orthorhombic AgAuP4 (Cmmm)
functional: r2SCAN meta-GGA
conventional cell volume (Z = 2): 235.6 Å³
volume per atom: 19.63 Å³

cubic SiC2N4 (Pn-3m)
functional: r2SCAN meta-GGA
conventional cell volume (14 atoms): 292.9 Å³
volume per atom: 20.92 Å³

rhombohedral PbHg2ZnTe4 (R3m)
functional: GGA-PBEsol
conventional cell volume (hexagonal axes, Z = 3): 847.3 Å³

rhombohedral tetraphosphorus decasulfide (R3)
functional: r2SCAN+D4
conventional cell volume (hexagonal axes): 1267 Å³
number of formula units Z: 3